Computed values

Crystal; Symmetry; Theory; Remark; Nv*K* (electrons, HSE06); HSE06 electron effective mass along the lightest direction [m₀]; HSE06 conduction-band effective mass in the heavy-mass direction [m₀]; HSE06 minimum direct CB1–CB2 splitting near the CBM [eV]; Assured electron complexity factor (HSE06); Assured DOS mass md* for electrons from HSE06 [m₀]
Pr3GaO6; Cmc21; HSE06; without spin-orbit coupling; 1; 0.46; 0.51; 0.75; 1; 0.47